Simulation summary

When Cs2CaMgBi2 [P-4m2, no. 115] is calculated with r²SCAN+rVV10 shifted to the HSE06 gap, the n_∞ is 2.79, the high-frequency dielectric constant ε_∞ is 7.76, the index of refraction n for 589 nm light is 3.48, the static electronic birefringence is 0.065, the birefringence value (Δn) at λ = 589 nm is 0.181 and the photon energy hν at the 1 per micron onset of direct absorption is 1.40 eV.
We ran HSE on MgFe2AsO4 [C2/c, no. 15] and found that its calculated min. direct gap is 0.24 eV.
We ran r²SCAN on Dy3Mn3Ga2Si [P-62m, no. 189] and found that its shear modulus is 54.3 GPa, its elastic modulus is 132 GPa, its lateral contraction ratio ν is 0.22, its crystallographic density D_x is 7.59 g/cm^3, its B is 77.9 GPa and its A_U is 0.53.
When La3NiSiS7 [P1, no. 1] is calculated with r²SCAN, the La 5d electron count per atom (filled states) is 1.7, the La 4f electron count per atom (filled states) is 0.2, the centroid of the occupied La 4f PDOS (E_VBM = 0) is -2.26 eV, the Ni 3d electron count per atom (filled states) is 8.7, the centroid of the occupied Ni 3d PDOS (E_VBM = 0) is -1.81 eV and the Si 3p electron count per atom (filled states) is 2.1.
When Ag4GaTe5 [I4/m, no. 87] is calculated with r²SCAN+rVV10, the Ag 4d electron count per atom (filled states) is 9.8, the E_F-referenced center of mass of the occupied Ag 4d partial DOS is -4.57 eV, the Ga 4s electron count per atom (filled states) is 1.3, the E_F-referenced center of mass of the occupied Ga 4s partial DOS is -6.43 eV, the Ga 4p electron count per atom (filled states) is 1.9 and the Te 5s electron count per atom (filled states) is 1.8.
We ran LDA on Ca2ScC3 [Immm] (on the lattice of Ca2ScO3) and found that its DOS near E_F (about ±0.2 eV) is 1.035 states/eV per atom.
We ran r²SCAN on bismuth metasilicate [C2/c, no. 15] (at a temperature of 300 K) and found that its frequency ω at which the normalized cumulative κ_L reaches 50% is 50 cm-1 and its frequency ω at which the normalized cumulative κ_L reaches 90% is 383 cm-1.
When LaSeO3Cl [P21/m] is calculated with LDA, the average volume per atom is 22.2 Å^3/atom.
When Fm-3m NaCl(100) on F-43m AlAs(100) is calculated with r²SCAN+rVV10, the work of separation (WoS) is 0.47 J/m^2, the shortest film–substrate distance is 2.82 angstrom and the interface dipole potential step ΔV is -2.38 eV.
We ran WC on Sc2S [P-3m1] (+2.4% uniaxial strain along [1-100]) and found that its lowest Γ-point phonon frequency excluding acoustic modes (imaginary reported as negative) is 177.6 cm-1.
When NiCu4 [I4/m, no. 87] ((001) biaxial strain, ε = +1.2%) is calculated with r²SCAN, the lowest Γ-point phonon frequency excluding acoustic modes (imaginary reported as negative) is 165.1 cm-1.
When NiZr2N3 [P21/m] is calculated with r²SCAN, the average volume per atom is 13.0 Å^3/atom.
When a Ba2Mg3Pt2(110) slab [C2/m, no. 12] (slab thickness = 4.0 Å) is calculated with r²SCAN, the ⟨d_NN⟩ is 2.668 angstrom, the slab thickness d between the centres of the outermost atoms is 3.719 angstrom and the shortest interatomic distance is 2.543 angstrom.
When C4H14Cl2NO8Sm [P21, no. 4] is calculated with r²SCAN+rVV10, the shortest H–O distance is 0.97 angstrom, the shortest N–H distance is 1.03 angstrom, the shortest H–C distance is 1.09 angstrom, the shortest C–O distance is 1.25 angstrom, the shortest H–Cl distance is 2.02 angstrom and the shortest Sm–O distance is 2.34 angstrom.
When Na2InGaH4 [Amm2] is calculated with GGA-PBEsol (remark: doubtful: two programs disagree under PBEsol), the mean clamped-ion dielectric constant is 7.432 and the static refractive index n(0) averaged over directions is 2.726.
We ran r²SCAN on the MoSi2–ZnTe(001) interface and found that its interfacial energy σ is 2.36 J/m^2.